With r²SCAN, we obtain for LiTi3CN3 in Pm-3m a magnetic moment per formula unit of 0.00 μB.
Calculations on the actinium silver cobalt oxide Ac₃AgCo₂O₉ in Cc with r2SCAN+U yield a magnetic moment per formula unit of 0.00 μB.
Calculations on Co₂Ni₂PdPt₅Cu₆ in P1 with GGA-PBEsol (remark: another spin order may be lower) yield a magnetic moment per formula unit of 4.82 μB.
Calculations on RbMn(SeO₄)₂ in P1̄ with r²SCAN yield a magnetic moment per formula unit of 0.00 μB.
Calculations on alpha-beryllium nitride with r2SCAN+rVV10 yield a magnetic moment per formula unit of 0.00 μB.
Calculations on the cobalt scandium zirconium oxide CoSc₂ZrO₆ in P1 with r2SCAN+U (remark: the magnetic order is undecided) yield a magnetic moment per formula unit of 1.5 μB.
With r2SCAN+rVV10, we obtain for SrLaInSeS3 in Pmc21 a magnetic moment per formula unit of 0.00 μB.
With r²SCAN, we obtain for RhAuZn2 in P4/mmm a magnetic moment per formula unit of 0.00 μB.
Calculations on Ra2UZrO6 in Fm-3m with r2SCAN+U yield a magnetic moment per formula unit of 0.00 μB.
Calculations on MgPdPtSn₂ intermetallic in P3m1 with r²SCAN yield a magnetic moment per formula unit of 0.00 μB.
Calculations on the calcium iridium chromium oxide Ca₂IrCrO₆ in P1̄ with PBE+U (remark: another spin order may be lower) yield a magnetic moment per formula unit of 3.16 μB.
With RPBE, we obtain for FeCoPt intermetallic in Imm2 a magnetic moment per formula unit of 4.84 μB.
With r²SCAN, we obtain for the lithium strontium niobium nitride LiSr₃NbN₄ in Pnna a magnetic moment per formula unit of 0.00 μB.
With r²SCAN, we obtain for CsPdSn4 in I4/mcm a magnetic moment per formula unit of 0.00 μB.
With r²SCAN, we obtain for SrAuAl in I41md a magnetic moment per formula unit of 0.00 μB.
With r2SCAN+rVV10, we obtain for CrMoIr₈ intermetallic in P4/m (remark: another spin order may be lower) a magnetic moment per formula unit of 2.09 μB.
Calculations on the scandium chromium sulfide ScCr₃S₆ in R3 with r²SCAN yield a magnetic moment per formula unit of 9.0 μB.
Calculations on the gadolinium tin oxide Gd₃SnO in Pnma with r²SCAN yield a magnetic moment per formula unit of 23.78 μB.
With GGA-PBEsol, we obtain for D88 pentavanadium trisilicide (remark: doubtful) a magnetic moment per formula unit of 0.30 μB.
With r2SCANh, we obtain for Mg15CrS16 in I4/mmm (remark: the magnetic order is undecided) a magnetic moment per formula unit of 4.00 μB.
Calculations on V₂ZnPd₅ intermetallic in I4/mmm with LDA (remark: another spin order may be lower) yield a magnetic moment per formula unit of 4.26 μB.
Calculations on Mn₄Rh₄CoIr₃Si₄ in P4̄3m with GGA-PBEsol (remark: another spin order may be lower) yield a magnetic moment per formula unit of 19.40 μB.
With GGA-PBE, we obtain for TiSnS₃Se in P3m1 (remark: doubtful: the smearing may have much effect on the result) a magnetic moment per formula unit of 0.00 μB.
Calculations on BaCo(SeO₃)₂ in Pnma with r2SCAN+U yield a magnetic moment per formula unit of 0.00 μB.